LiAlVN3 (Cc); DFT-r2SCAN; unit cell volume (Z = 4): 264.0 Å³; volume per atom: 11.00 Å³
C10H6As4S4 (Fmmm); r2SCAN+D3(BJ)-ATM; cell volume V (Z = 4): 1603 Å³; volume per atom: 16.70 Å³
defect chalcopyrite CdIn2Se4; PET-OMAD-S (machine-learned potential); volume of the conventional unit cell: 394.9 Å³; number of formula units Z: 2
CsCu2VTe4 (Ama2); DFT-PBE; unit-cell volume: 1059 Å³; number of atoms in the cell: 32
Mg6Ag10Zn (P-31m); DFT-r2SCAN; volume of the unit cell: 307.2 Å³; number of formula units Z: 1
Ta4Au (Fmmm); DFT-PBEsol; volume of the conventional unit cell: 349.0 Å³; number of atoms in the cell: 20; volume per atom: 17.45 Å³
Mg2RhAu4 (I4/mmm); TM; conventional cell volume (14 atoms): 248.4 Å³
Ca7Ga3N2 (Cmmm); DFT-r2SCAN; volume of the conventional unit cell: 553.2 Å³; number of atoms in the cell: 24
ordered PbSe0.75S1.25 (Cm); DFT-r2SCAN; cell volume V (24 atoms): 664.5 Å³
SnO (Pbca); r2SCAN+rVV10; unit cell volume: 313.1 Å³; number of atoms in the cell: 16
CoPdSi2 (P2_1); DFT-PBE; unit cell volume: 100.9 Å³; number of atoms in the cell: 8
Ba2YBiO6 (Fm-3m); HSE06+D3; cell volume (40 atoms): 613.6 Å³; volume per atom: 15.34 Å³
cubic perovskite SrRuO3; DFT-PBEsol (remark: doubtful); unit-cell volume: 59.66 Å³; number of formula units Z: 1; volume per atom: 11.93 Å³
Cu3Fe5O9 (P31m); DFT-r2SCAN; cell volume V (17 atoms): 188.5 Å³; volume per atom: 11.09 Å³
Ca3MgSnTe5 (P63mc); r2SCAN+rVV10; volume of the conventional unit cell: 617.2 Å³; number of formula units Z: 2; volume per atom: 30.86 Å³
Li3LaAg4 (R-3m); DFT-PBEsol; volume of the conventional unit cell (hexagonal axes, Z = 3): 452.9 Å³